DFT results

With HSE06, we obtain for Cs3Mn3InAsF9 [C222] a theoretical energy gap of 2.70 eV. With r²SCAN+rVV10, we obtain for C21H21OP [R3] a theoretical energy gap of 4.23 eV. Experimentally, RuGa2 (Fddd) at ambient pressure has a band gap of 0.42 eV (thermal gap). With revPBE0, we obtain for RuGa2 [Fddd] (under an applied pressure of 3 GPa) a theoretical energy gap of 1.26 eV. With M06-SX, we obtain for LiCuNb2Se6 [R3] a theoretical energy gap of 0.92 eV.